Calculated properties

According to r2SCAN+rVV10, PuHfBr$_{6}$ (space group C2/m) has an energy above hull of 55 meV/atom, a cohesive energy of 4.07 eV/atom, a density of 5.81 g/cm³ and a formation energy with spin-orbit coupling of -1.623 eV/atom.
At the r2SCAN+rVV10 level, CaAl6(SO4)4(OH)12 (space group R-3m) shows an energy above hull of 0.0 meV/atom, a cohesive energy of 4.90 eV/atom and a density of 2.85 g/cm³.
At the r2SCAN+rVV10 level, In2GaF5 (space group I4mm) shows an energy above hull of 122 meV/atom, a cohesive energy of 3.89 eV/atom and a density of 4.33 g/cm³.
At the r²SCAN level, Rb$_{2}$Zn$_{3}$F$_{8}$ (space group C2/m) shows an energy above hull of 49 meV/atom, a cohesive energy of 3.71 eV/atom and a density of 4.08 g/cm³.